Task: estimate the r²SCAN result for the calcium tantalum nitride CaTaN₂ in R3̄m.
Answer: ω_log (r2SCAN) 18.0 meV, clean-limit London penetration depth (r2SCAN) 55 nm, r2SCAN superconducting coherence length in the clean limit 22 nm, relative width of the superconducting gap distribution on the Fermi surface (r2SCAN functional) 26 % and λ⟨ω²⟩ (r2SCAN) 1296 meV²

Q: What does r²SCAN give for Mg4In in I4/m?
A: The ω_log (r2SCAN) is 13.6 meV and the λ⟨ω²⟩ (r2SCAN) is 124 meV².